| Compound | Space group | Case | Functional | Remark | Surface energy [J/m2] |
|---|---|---|---|---|---|
| Ru2 Sn1 Zn1 (311) | Fm3̄m | - | DFT-PBEsol | - | 1.89 |
| C₃H₁₀N₂TeZn (001) | Pbcm | terminated by H over H and N | r2SCAN+rVV10 | - | 0.16 |
| Ge1 Hf3 O8 (100) | I4̄2m | - | DFT-r2SCAN | - | 1.68 |
| zinc-blende cadmium(II) selenide (211) | - | - | r2SCAN+rVV10 | - | 0.61 |
| Nb2Si | I4/mcm | (103) surface | DFT-r2SCAN | - | 2.65 |
| Sb2 Se2 Te1 (101) | Pnma | - | r2SCAN+D4 | - | 0.19 |
| L12 CoPt₃ (111) | - | thickness t = 8.8 Å | DFT-HSE06 | doubtful: it includes the strain energy of another functional's geometry | 1.69 |
| Y5Ta2O12 | C2/m | (11-2) surface, ending in O over TaO4, O and 2 Y | DFT-r2SCAN | - | 0.98 |
| Cl4 S1 Sc4 Se3 (010) | Pm | - | r2SCAN+D4 | - | 0.66 |
| Ca11 Mg1 O16 Sr4 (001) | I4/mmm | - | DFT-r2SCAN | - | 0.64 |
| In2 Mg6 N1 (111) | P4/mmm | - | DFT-r2SCAN | - | 0.77 |
| Co3 Ge3 Mn2 V1 (110) | Pnma | - | DFT-r2SCAN | - | 1.78 |
| La12 Ni6 Pb1 (321) | Im3̄ | spin polarization neglected | DFT-r2SCAN | - | 0.86 |
| Pd5 Y3 (111) | Cmcm | terminated by Y over Y and 2 Pd | DFT-r2SCAN | - | 1.31 |
| zirconium monogermanide (010) | Cmcm | thickness t = 15.1 Å | DFT-r2SCAN | - | 1.48 |
| H-lanthanum orthoborate (111̄) | - | terminated by O over O and O | DFT-r2SCAN | - | 0.64 |
| scheelite-type CaZnF₄ (101) | - | terminated by F over Ca | DFT-r2SCAN | - | 0.75 |
| Al1 Cr1 O6 Sb1 (110) | P4₂nm | terminated by 3 O over Al₂Cr₂Sb₂O₆ | r2SCAN+U | - | 1.07 |
| In4 Ir1 Pt1 Y2 (010) | Amm2 | terminated by In4 Ir1 Pt1 Y2 over In4 Ir1 Pt1 Y2 | DFT-r2SCAN | - | 1.32 |
| cubic dimagnesium germanide (331) | - | - | DFT-r2SCAN | - | 0.83 |
| Ca2 In1 Rh3 (112̄3) | R3̄m | - | DFT-r2SCAN | - | 1.25 |
| Zr5Bi | P-62m | (11-20) surface | DFT-r2SCAN | - | 1.30 |
| Be3 Se2 Te1 (310) | Cmc2₁ | - | r2SCAN+rVV10 | - | 0.59 |
| Ti4CrMnInAl | R3m | (10-17) surface | DFT-r2SCAN | - | 1.95 |
| copper(II) aluminate (110) | I4₁/amd | - | r2SCAN+U | - | 1.53 |
| Al5 Cu4 Rh1 (110) | P4/m | thickness t = 18.6 Å | DFT-PBEsol | - | 1.72 |
| B9 Br3 H1 N9 Sb2 (103) | C2 | - | r2SCAN+rVV10 | perhaps lowered by a distortion | 0.13 |
| MnRh2O4 | Fd-3m | (111) surface | r2SCAN+U+rVV10 | may be polar | 1.88 |
| Be3 C2 Mg1 (101̄1) | P6₃mc | - | DFT-r2SCAN | may be polar | 1.65 |
| Sr2Ca2GeTe2 | Fdd2 | (011) surface | r2SCAN+rVV10 | - | 0.71 |
| MnRhSi | Pnma | (201) surface | DFT-r2SCAN | - | 1.81 |
| Mg1 Pt1 Zr2 (110) | P4mm | thickness t = 7.0 Å | DFT-r2SCAN | - | 1.57 |